compound & space group & functional & remark & result \\
\hline
In$_5$P$_4$As & I-4m2, #119 & GFN1-xTB (tight binding) & - & unit cell volume (20 atoms) 537.7 Å³; volume per atom 26.88 Å³ \\
BaSrTiS$_4$ & I4mm, #107 & HSE & - & unit cell volume (14 atoms) 340.8 Å³ \\
BeCdSn$_2$As$_4$ & I-4, #82 & GGA-PBEsol & - & cell volume (16 atoms) 395.9 Å³; volume per atom 24.74 Å³ \\
Sc$_2$TiN$_3$ & Cmmm, #65 & GGA-PBEsol & - & volume of the unit cell (Z = 4) 250.2 Å³ \\
SSeTeZn$_{3}$ & Imm2, no. 44 & WC & - & unit cell volume 283.0 Å³; number of atoms in the cell 12 \\
Fr$_5$Br$_2$I$_3$ & C2/m, #12 & r²SCAN & - & unit-cell volume 1159 Å³; number of formula units Z 2 \\
hexagonal CrTe & - & PET-OMat-S (machine-learned potential) & not the ground state & cell volume V 93.15 Å³; number of atoms in the cell 4 \\
ZrWO4 & C2/m & r²SCAN & - & unit cell volume 286.6 Å³; number of formula units Z 4 \\
KPrSeS & R3m & r2SCAN+rVV10 & - & unit cell volume (hexagonal axes) 353.0 Å³; number of atoms in the cell 12 \\
RaRu2O6 & P-31m & r²SCAN & - & unit cell volume 139.4 Å³; number of atoms in the cell 9 \\
FeCo$_2$Ge & P4/mmm, #123 & r²SCAN & - & unit cell volume (4 atoms) 46.64 Å³ \\
BiNi$_2$AlO$_6$ & P2$_1$/c, #14 & r2SCAN+U+rVV10 & - & volume of the unit cell (40 atoms) 407.6 Å³ \\